Computed values

pyrochlore Ti2Tm2O7, interstitial H atom, in the growth that favours it most / r2SCAN with HSE06 band edges (remark: further charges may be stable) / ΔH_f (E_F = E_VBM + E_g/2) 0.43 eV
KTl2MoCl6 [R-3m] / r2SCAN+U+rVV10 / magnitude of the Mo spin magnetic moment with spin-orbit coupling 2.13 μB
trigonal La2O3(0001) deposited on cubic LaAlO3(110) / r2SCAN+rVV10 with HSE06 band edges / E_v(La2O3) - E_v(LaAlO3) 0.296 eV / E_c(La2O3) - E_c(LaAlO3) 0.701 eV
Ca2Si5N8(110) surface [Cc, #9], top layer SiN (out of SiN2), then N, from the bulk band edges / DFT (r2SCAN) / conduction band minimum below the vacuum level 1.69 eV
W5V3 [Im-3m, #229], +1.5% biaxial strain in the (110) plane / DFT (r2SCAN) / mean atomic volume 15.1 Å3/atom
Ba2AgGaN [P21/m] / r2SCAN+rVV10 / ε′(633 nm) 2.5 / optical dielectric constant (imaginary part, 633 nm) 5.5
BaLaAu2 [Pmn21] / DFT (r2SCAN) / shear modulus μ 15.8 GPa / Young's modulus 42.6 GPa / lateral contraction ratio ν 0.35 / density ρ 9.17 g cm⁻³ / bulk modulus 48.4 GPa / elastic anisotropy (universal index) 0.07
amorphous B39Si36P25 oxide / r2SCAN with HSE06's shift (remark: a learned potential made the glass) / theoretical Tauc bandgap E_g 7.754 eV / real part of the refractive index at 633 nm 1.496
SnRh5Y2B2 [P4/mbm, #127] / DFT (r2SCAN) / reflectance at 450 nm 45 % / reflectance at 550 nm 48 % / reflectance at 633 nm 47 % / reflectance at 650 nm 47 %
Ag2Pd5Hf [I4/mmm, #139] / DFT (r2SCAN) / ε_2^inter(0.5 eV) 37 / ε_2^inter(0.75 eV) 45 / ε_2^inter(1 eV) 48 / ε_2^inter(1.25 eV) 37 / ε_2^inter(1.5 eV) 30 / ε_2^inter(2 eV) 27
C10H5ClO3 [P-1, #2] / r2SCAN+rVV10 shifted to the HSE06 gap / refractive index n (λ → ∞) 1.83 / optical permittivity ε_opt 3.36 / index of refraction n for 589 nm light 1.89 / Δn (long-wavelength limit) 0.504 / 589 nm birefringence 0.568 / V-number 19
CaFeSi2O6 [C2/c], (11-1) surface / DFT (r2SCAN) / surface energy γ 1.11 J/m2
SrCuSe2O6 [C2/c, #15], at 300 K / DFT (r2SCAN) / κ-weighted median phonon group velocity for transport along the most conductive direction 1.7 km s⁻¹ / median relaxation time τ of the heat carriers in the direction of maximum thermal conductivity 4.9 ps
Ga5PAsSb3 [R3m], on the lattice of In5PAsSb3 / PET-OMat-S (machine-learned potential) / lowest ω_opt(Γ) (< 0 if imaginary) 34.28 cm-1
AlAsS4 [I-4, #82] / r2SCAN+rVV10 / V_zz(Al) 1.14 ×10²¹ V/m² / aluminum electric field gradient (EFG) asymmetry parameter 0.00 / magnitude of the Al quadrupole coupling constant 4.03 MHz / frequency of the uppermost Al NQR line 1.21 MHz / V_zz(As) -0.06 ×10²¹ V/m² / arsenic electric field gradient (EFG) asymmetry parameter 0.00
Rh2MgCaO5 [C2/m, #12] / DFT (r2SCAN) / theoretical min. direct gap 1.55 eV
chalcopyrite AlGaAs2 [I-42d, #122] / DFT (r2SCAN) (remark: signs depend on the cell's orientation) / linear electrooptic coefficient r63 (ionic term) 0.67 pm/V / linear electrooptic coefficient r41 (ionic term) 0.69 pm/V
NbLi8O6 [P-1, #2] / hybrid DFT (HSE06) / theoretical min. direct gap 2.03 eV
FeBaF4 [Cmc2_1, #36], neutral F vacancy defect, site 4a at 0 0.32 0.76, F-rich / r2SCAN+U / total magnetic moment change ΔM 1 μB
Mn7P4 [P-6m2, #187] / DFT (r2SCAN) (remark: metallic, and in good metals electrons carry most of the heat) / B/G 1.54 / longitudinal speed of sound 6.13 km s⁻¹ / S-wave velocity V_S 3.61 km s⁻¹ / Debye sound velocity v_D 4.00 km s⁻¹ / Debye temperature T_D 513 K / minimum lattice thermal conductivity 1.4 W m⁻¹ K⁻¹
In3NaP2Te2 [P-4m2, #115], -3% biaxial strain in the (001) plane / r2SCAN+rVV10 / mean atomic volume 30.0 Å3/atom
Nb10Ge6N [P-31m] / DFT (r2SCAN) / niobium 4d occupation number per atom 4.2 / E_F-referenced center of mass of the occupied Nb 4d partial DOS -2.87 eV / germanium 4s occupation number per atom 1.2 / E_F-referenced center of mass of the occupied Ge 4s partial DOS -9.90 eV / germanium 4p occupation number per atom 2.8 / E_F-referenced center of mass of the occupied Ge 4p partial DOS -3.92 eV
I-42m Cu2CdSiTe4(001) on P-4m2 InGaSb2(001) [zincblende (100)] / r2SCAN+rVV10 / ideal work of separation (W_sep) 1.02 J/m2 / minimum interfacial distance 2.52 angstrom / interface dipole potential step ΔV -0.33 eV
HgP2 [P2_1/c, #14] / DFT (r2SCAN) / mean atomic volume 23.2 Å3/atom
VO [P-1, #2] / SCAN / largest local moment 1.72 μB / spontaneous magnetization 0.00 T / lowest energy among non-FM spin configurations, referenced to FM -208 meV per magnetic atom
Ge5Te4S [Imm2, #44] / r2SCAN+SOC (remark: The undoped crystal's own electrons and holes change the coefficient by 10 μV/K or more up to 10¹⁹ per cm³ at 600 K and up to 10¹⁹ at 900 K, and the second set's often at heavier doping and lower temperature too. Those values hang on the gap, and on giving electrons and holes the same relaxation time. r2SCAN usually makes a gap too narrow. HSE06 gives these bands a gap of 0.47 eV) / undoped electrical conductivity over relaxation time along the a axis at 300 K 0.020 ×10¹⁸ per Ω m s / undoped electrical conductivity over relaxation time along the a axis at 600 K 0.78 ×10¹⁸ per Ω m s / undoped electrical conductivity over relaxation time along the a axis at 900 K 3.3 ×10¹⁸ per Ω m s / intrinsic σ/τ along b at 300 K 0.0046 ×10¹⁸ per Ω m s / intrinsic σ/τ along b at 600 K 0.24 ×10¹⁸ per Ω m s / intrinsic σ/τ along b at 900 K 1.9 ×10¹⁸ per Ω m s
Zn2Pu [Fd-3m, #227] / DFT (r2SCAN) / magnitude of the Pu spin magnetic moment with spin-orbit coupling 4.95 μB
PtSrTe [P2_13, #198] / r2SCAN+rVV10 / bulk modulus 64 GPa
AlCo2Gd2 [Immm, #71] / DFT (r2SCAN) / net spin moment 2.60 μB per atom
InCd2CsTe4(0001) surface [P3_121, #152] / DFT (r2SCAN) (remark: perhaps lowered by a distortion) / surface energy γ 0.22 J/m2
Ta2La2O7Cl2 [P4_2/m, #84] / DFT (r2SCAN) / formation energy from the elements -3.25 eV per atom
CoP3 [Im-3, #204] / HSEsol / elastic tensor component C33 372 GPa / elastic tensor component C44 133 GPa / elastic tensor component C66 133 GPa